Simulation summary

HSE run on Mg3CdO4 [P-6m2], lattice fixed to that of Mg3ZnO4 finished: calculated electronic band gap = 3.31 eV
r²SCAN run on Sc2Zr3Fe2 [C2/m] finished: magnetic moment per atom = 0.00 μB per atom
r²SCAN run on RhPd15Cu4 [P4/mmm] finished: shortest Pd–Cu bond length = 2.71 Å, nearest-neighbour spacing d(Pd–Pd) = 2.71 Å, shortest Rh–Pd bond length = 2.73 Å
r²SCAN run on Ca2Pt4Ga3 [Cmce] finished: occupation n_5d per Pt atom = 9.1, DOS-weighted average of E − EF over occupied Pt 5d states = -3.49 eV, occupation n_4s per Ga atom = 1.3, DOS-weighted average of E − EF over occupied Ga 4s states = -7.11 eV, occupation n_4p per Ga atom = 2.4, DOS-weighted average of E − EF over occupied Ga 4p states = -3.72 eV
r²SCAN run on SrMg2(AsO4)2 [P-1] finished: electron Fröhlich coupling constant = 2.46, electron polaron binding energy = 140 meV, e⁻ polaron eff. mass = 0.73 mₑ, effective longitudinal optical phonon frequency = 55 meV
r2SCAN+rVV10 run on Ba8Bi5I [I-4] finished: mean Bader charge on barium atoms = 1.25 e, mean Bader charge on bismuth atoms = -1.82 e, mean Bader charge on iodine atoms = -0.88 e
r²SCAN run on YCuS2 [Pnma], at 300 K finished: phonon frequency below which 50% of the heat is carried for a grain size of 100 nm = 49 cm^-1, phonon frequency below which 90% of the heat is carried for a grain size of 100 nm = 156 cm^-1
r2SCAN+rVV10 run on tin dioxide (100)/KHoS2(10-11) finished: W_sep = 0.692 J m-2, shortest interatomic distance across the interface = 2.31 Å, interface dipole Δ = 1.87 eV
r²SCAN run on TaPtBe [Pnma] finished: magnetic moment per atom = 0.00 μB per atom
PET-OMat-S (machine-learned potential) run on La2RhPt3Sn4 [P-4m2] finished: volume = 22.9 Å³ per atom
r²SCAN run on MgB2O4 [Pbcn] finished: shortest B–O bond length = 1.33 Å, shortest Mg–O bond length = 1.99 Å
r2SCAN+rVV10 run on tantalum hemicarbide (10-10)/diniobium carbide (100) finished: W_sep = 7.81 J m-2, shortest interatomic distance across the interface = 2.19 Å, work function difference (Ta2C minus Nb2C) = 0.364 eV
r²SCAN run on CuIrO4(110) slab [Cmmm], a half layer of Cu termination above O finished: surface energy σ = 1.17 J m-2
HSE run on WMo2Se2S4(0001) slab [P3m1], Se termination above Mo, Se, S and W, from the bulk band edges finished: valence band maximum below the vacuum level = 5.57 eV
r²SCAN run on Er7Ni2Te2 [Imm2] finished: bulk modulus of elasticity = 65.1 GPa
r²SCAN run on Ti2TaW2Mo4 [C2/m], (001) surface, 13.4 Å film finished: nearest-neighbor distance averaged over all atoms = 2.672 Å, height difference between the highest and lowest nuclei in the film = 11.16 Å, shortest interatomic distance = 2.597 Å
SCAN run on β-BaHfP2O8 finished: volume = 14.9 Å³ per atom
r²SCAN run on LuCoH6 [R-3m], lattice fixed to that of LaCoH6 (remark: without LO-TO splitting) finished: ω_max(Γ) = 1954 cm^-1
r²SCAN run on LaZrSbO6 [P-31c] finished: energy offset between the first and second valence bands = 0.00 eV
LDA run on WCu4 [I4/mmm] finished: formation energy = 0.15 eV/atom
r2SCAN + SOC run on Sr4N2IF [R-3m] finished: spin-orbit-induced spin splitting in the valence band = 0.00 meV, k-linear spin-splitting coefficient of the valence band = 0.00 eV Å, CB spin splitting = 0.00 meV, SOC-induced spin-splitting parameter α (conduction band) = 0.00 eV Å
r²SCAN run on CaMnNiGe2 [I-4m2] finished: ωp = 2.32 eV, RMS Fermi velocity = 3.03 ×10⁵ m/s, product of resistivity and mean free path = 29.4 ×10⁻¹⁶ Ω m², minimum plasma energy ħω_p = 2.03 eV, largest intraband plasma frequency = 2.45 eV, resistivity–mean free path product along the best axis = 26.2 ×10⁻¹⁶ Ω m²
HSE run on Ca6Al3GaAs8 [P1] (remark: doubtful: it includes the strain energy of another functional's geometry) finished: mixing enthalpy with respect to C2/c Ca3Al2As4 and C2/c Ca3Ga2As4 = 0.017 meV/atom
GGA-PBEsol run on Ta2CrFeRu2 [C2/m], +4.5% uniaxial strain along [100], other dimensions held finished: magnetic moment per atom = 0.21 μB per atom